When LiV6O13 (space group C2/m) is calculated with r2SCAN+U, the net magnetic moment is 0.25 μB per atom.
We ran r2SCAN+U on SrMn3O4 (space group Cc) and found that its bulk modulus is 82 GPa.
We ran vdW-DF-cx on Ir4N (space group Pm-3m) and found that its lowest optical phonon at the zone centre (negative if imaginary) is -333.0 cm⁻¹.
We ran r²SCAN on Sc2Fe2C3 (space group C2/m) and found that its formation energy is -0.29 eV per atom.
We ran r2SCAN shifted to the HSE06 gap on Cs2CuPdO4 (space group Amm2) and found that its computed onset above band gap is 0.03 eV, its onset of direct absorption at 10 per μm is 1.62 eV and its efficiency of an ideal solar cell 0.5 μm thick by direct absorption is 24.4 %.
We ran r²SCAN on MoCoB3 (space group Cmcm) and found that its states at the Fermi level per eV per atom of its element (Mo 4d) is 0.59, its states at the Fermi level per eV per atom of its element (Co 3d) is 0.69 and its states at the Fermi level per eV per atom of its element (B 2p) is 0.11.
We ran r2SCAN with HSE06 band edges on a Zn monovacancy in Zn3(AsO4)2 (zinc orthoarsenate) (space group P21/c) (Wyck. 4e, frac. coords [0.02, 0.14, 0.61]) and found that its zero phonon line (electron capture at charge -1) is 2.51 eV, its relaxation energy (electron capture at charge -1) is 1.48 eV, its mean phonon energy (electron capture at charge -1) is 59 meV, its lower bound on the Huang Rhys factor (electron capture at charge -1) is 25.3, its classical barrier to nonradiative capture (electron capture at charge -1) is 0.18 eV and its emission peak if radiative (electron capture at charge -1) is 1.02 eV.
When the (001) facet of CaCo4Sn6 (space group I-42m) (t_film = 4.6 Å) is calculated with HSE (remark: doubtful), the density of states within about 0.2 eV of the Fermi level is 0.443 states/eV per atom.